DFT results

Formula; Symmetry; Functional; Result
hexagonal-diamond Ge; P63/mmc; GFN1-xTB (tight binding); "cell volume 97.37 Å³; number of atoms in the cell 4"
ordered In0.75Al0.25As; P-43m; hybrid DFT (HSE06); cell volume (8 atoms) 215.4 Å³
LiIn2SbTe2; I-4m2; DFT (r2SCAN); unit cell volume (12 atoms) 407.2 Å³
Ta2TiCN2; Pm; DFT (r2SCAN); cell volume (Z = 1) 67.85 Å³
chalcopyrite CuInTe2; -; PET-OMat-S (machine-learned potential); "conventional cell volume (Z = 4) 498.8 Å³; volume per atom 31.17 Å³"
Li3(N2H4)(BH4)3; P21; DFT (r2SCAN); volume of the unit cell (48 atoms) 392.6 Å³
ScZrF6; Fm-3m; SevenNet-0 (machine-learned potential); "unit cell volume 592.8 Å³; number of formula units Z 4; volume per atom 18.52 Å³"
Ta3Nb2MoC6; P3m1; PET-OMat-S (machine-learned potential); "unit cell volume 134.0 Å³; number of atoms in the cell 12"
LiTi2O3; P4/mmm; DFT (r2SCAN); unit cell volume (12 atoms) 129.6 Å³
HfOS; P213; CHGNet 0.3.0 (machine-learned potential); "volume of the conventional unit cell (12 atoms) 185.4 Å³; volume per atom 15.45 Å³"
C7H9AuN4S2; P-1; r²SCAN+rVV10; "volume of the conventional unit cell 545.1 Å³; number of formula units Z 2; volume per atom 11.85 Å³"
BaRh2Sn; Pmmn; DFT (r2SCAN); cell volume V (Z = 2) 197.5 Å³